Calculated properties

WB3 (P-3m1)
functional: r²SCAN
cell volume per atom: 8.7 Å³/atom

KLi3Fe(C2O4)3 (C2/c)
functional: r2SCAN+U
vibrational free energy at 50 K: 106 meV per atom
vibrational free energy at 100 K: 104 meV per atom
vibrational free energy at 200 K: 95 meV per atom
vibrational free energy at 298 K: 79 meV per atom
vibrational free energy at 600 K: 1 meV per atom
vibrational free energy at 1000 K: -152 meV per atom